Simulation summary

r2SCAN gives WMn$_3$Pt$_{12}$ [P4/mmm] a W 5d electron count per atom (filled states) of 4.8, a W 5d-band center vs. E$_F$ (occupied states) of -4.14 eV, a Mn 3d electron count per atom (filled states) of 5.5, a Mn 3d-band center vs. E$_F$ (occupied states) of -2.94 eV, a Pt 5d electron count per atom (filled states) of 9.0 and a Pt 5d-band center vs. E$_F$ (occupied states) of -3.67 eV. r²SCAN+rVV10 predicts that Rb2PbHfS4 [C2/c] has a principal EFG component V$_{zz}$ at the Rb site of -6.05 ×10²¹ V/m², a rubidium electric field gradient (EFG) asymmetry parameter of 0.80, an absolute value of the nuclear quadrupole coupling constant of rubidium of 19.5 MHz, a Rb NQR frequency ν$_{NQR}$ (highest line) of 10.7 MHz, a principal EFG component V$_{zz}$ at the Pb site of 2.94 ×10²¹ V/m² and a lead electric field gradient (EFG) asymmetry parameter of 0.49. r2SCAN predicts that Sr$_4$ON$_2$ [Cmc2$_1$] has a formation energy of -1.3 eV/atom. PBEsol predicts that AgAcPH [P4/nmm] (+1.2% shear deformation between [100] and [001]) has a frequency of the lowest Γ-point optical mode (negative values denote imaginary frequencies) of 74.78 1/cm. HSE06 without dispersion (on r²SCAN+D4's structures) predicts that CuScHf$_3$Ge$_4$Se$_{12}$ [P2$_1$] (scheme: MBD-FI, parts: layers) has an exfoliation energy per unit area from dispersion-uncorrected HSE06 of 4.9 meV/Å². r²SCAN+rVV10 gives ordered Mg$_{0.5}$Cd$_{0.5}$Se [Cm] a C$_{46}$ of 5.6 GPa. r2SCAN predicts that PtAg$_5$Au$_4$ [P4/mmm] has an absorption cross section per unit volume of a small sphere in water from 400 to 700 nm of 31 μm²/μm³ and an absorption cross section per unit volume of a small sphere in water from 700 to 1350 nm of 2.1 μm²/μm³. r²SCAN + spin-orbit coupling gives positive charge carriers (holes) in ordered ZnTe$_{0.8}$Se$_{0.2}$ [P3m1] (remark: The undoped crystal's own electrons and holes change the coefficient by 10 μV/K or more up to 10¹⁸ per cm³ at 900 K, and the second set's often at heavier doping and lower temperature too. Those values hang on the gap, and on giving electrons and holes the same relaxation time. r2SCAN usually makes a gap too narrow. HSE06 gives these bands a gap of 1.22 eV) a S (300 K, doping 1e+18 cm⁻³) of 333 μV/K, a S (300 K, doping 1e+19 cm⁻³) of 145 μV/K and a S (300 K, doping 1e+20 cm⁻³) of 57 μV/K. r²SCAN + spin-orbit coupling gives positive charge carriers (holes) in strontium germanate [Pm$\bar{3}$m] (remark: The undoped crystal's own electrons and holes change the coefficient by 10 μV/K or more up to 10¹⁹ per cm³ at 900 K, and the second set's often at heavier doping and lower temperature too. Those values hang on the gap, and on giving electrons and holes the same relaxation time. r2SCAN usually makes a gap too narrow. HSE06 gives these bands a gap of 2.01 eV) a S (300 K, doping 1e+18 cm⁻³) of 702 μV/K, a S (300 K, doping 1e+19 cm⁻³) of 504 μV/K, a S (300 K, doping 1e+20 cm⁻³) of 310 μV/K and a S (300 K, doping 1e+21 cm⁻³) of 137 μV/K. r2SCAN predicts that Mg$_{15}$Ti$_{16}$OsO$_{48}$ [R3] has a bulk elastic modulus of 180 GPa. r²SCAN+U gives Ac$_2$FeNpO$_8$ [P$\bar{1}$] an effective DOS N$_v$ (T = 300 K) of 3.6e+20 per cm³, a spacing between the uppermost valence band and the next one of like spin of 0.03 eV and an E$_{VBM}$ − E$_{VBM}$(opposite spin) of 0.09 eV. r²SCAN+rVV10 predicts that F-43m ZnTe(110) on I-42d CuGaTe2(110) has an interfacial work of separation of 0.91 J/m^2, a closest atomic contact across the interface of 2.54 Å and a potential step due to the interface dipole of -0.04 eV. r2SCAN predicts that Ta$_2$CrAl$_3$ [R$\bar{3}$m] has a magnitude of the Cr spin magnetic moment with spin-orbit coupling of 2.58 μB. r²SCAN+rVV10 predicts that Rb3TaSe4 [Pnma] has a mass per unit volume of 4.49 g/cc, an energy relative to the most stable decomposition products of -171 meV per atom and an atomization energy per atom of 4.06 eV/atom. PBEsol gives Y3TaN4 [Cmmm] (on the lattice of Sc3TaN4) a ρ(300 K) of 10 μΩ·cm. r²SCAN + spin-orbit coupling gives Ag$_3$SnP$_7$ [P2$_1$/m] (remark: The undoped crystal's own electrons and holes change the coefficient by 10 μV/K or more up to 10¹⁸ per cm³ at 600 K and up to 10¹⁹ at 900 K, and the second set's often at heavier doping and lower temperature too. Those values hang on the gap, and on giving electrons and holes the same relaxation time. r2SCAN usually makes a gap too narrow. HSE06 gives these bands a gap of 1.09 eV) an undoped Seebeck coefficient along the best-conducting direction at 600 K of 142 μV/K, an undoped Seebeck coefficient along the best-conducting direction at 900 K of 123 μV/K, a 600 K undoped thermopower along the axis of second-highest σ of -534 μV/K, a 900 K undoped thermopower along the axis of second-highest σ of -354 μV/K, a zero-doping Seebeck coefficient at 600 K in the third most conductive principal direction of -30 μV/K and a zero-doping Seebeck coefficient at 900 K in the third most conductive principal direction of -54 μV/K.